Simulation summary

| formula | symmetry | theory | result |
|---|---|---|---|
| CsLiHgCl₄ | P2₁/m, no. 11 | r2SCAN+rVV10 | main component Vzz of the EFG tensor at Cs -3.00 ×10²¹ V/m²; EFG asymmetry parameter η at the Cs site 0.07; Cs quadrupolar coupling constant CQ (absolute value) 0.249 MHz; highest pure quadrupole resonance frequency of cesium 0.053 MHz; EFG asymmetry parameter η at the Li site 0.31 |
| silver sulfide | Cmcm, no. 63 | r²SCAN | main component Vzz of the EFG tensor at S -1.46 ×10²¹ V/m²; EFG asymmetry parameter η at the S site 0.21; S quadrupolar coupling constant CQ (absolute value) 2.45 MHz; highest pure quadrupole resonance frequency of sulfur 1.23 MHz |
| CuMgTi(PO₄)₃ | R3c, no. 161 | r²SCAN | main component Vzz of the EFG tensor at P 1.84 ×10²¹ V/m²; EFG asymmetry parameter η at the P site 0.67 |
| BiBr2Cl | C2/m | r2SCAN+rVV10 | main component Vzz of the EFG tensor at Bi -6.23 ×10²¹ V/m²; EFG asymmetry parameter η at the Bi site 0.48; Bi quadrupolar coupling constant CQ (absolute value) 63.5 MHz; highest pure quadrupole resonance frequency of bismuth 10.4 MHz; main component Vzz of the EFG tensor at Br -24.4 ×10²¹ V/m²; EFG asymmetry parameter η at the Br site 0.02 |
| CaMgNbO₄F | C2/c, no. 15 | r²SCAN | main component Vzz of the EFG tensor at F -4.29 ×10²¹ V/m²; EFG asymmetry parameter η at the F site 0.54 |
| Co₂Mn₃Fe(PO₄)₆ | P1, no. 1 | r2SCAN+U | main component Vzz of the EFG tensor at Fe 2.18 ×10²¹ V/m²; EFG asymmetry parameter η at the Fe site 0.79 |
| HfTi₂NiPd₃As₄ | Pm, no. 6 | r²SCAN | main component Vzz of the EFG tensor at Hf 10.8 ×10²¹ V/m²; EFG asymmetry parameter η at the Hf site 0.97; Hf quadrupolar coupling constant CQ (absolute value) 878 MHz; highest pure quadrupole resonance frequency of hafnium 169 MHz; main component Vzz of the EFG tensor at Ni -1.82 ×10²¹ V/m²; EFG asymmetry parameter η at the Ni site 0.85 |
| Hf₂MoRu₅B₂ | P4/mbm, no. 127 | r²SCAN | main component Vzz of the EFG tensor at Hf -5.20 ×10²¹ V/m²; EFG asymmetry parameter η at the Hf site 0.57; Hf quadrupolar coupling constant CQ (absolute value) 424 MHz; highest pure quadrupole resonance frequency of hafnium 87.7 MHz; main component Vzz of the EFG tensor at Mo -0.81 ×10²¹ V/m²; EFG asymmetry parameter η at the Mo site 0.00 |